Calculated properties

RbBr2F11 (I4/mcm) by r2SCAN -> computed band gap 3.5 eV
MgZn<sub>3</sub>S<sub>4</sub> (P-43m, cubic), (100) surface, terminated by half a plane of Zn over 2 S by r2SCAN -> outer atoms move out from slab middle (Zn) -1.06 Å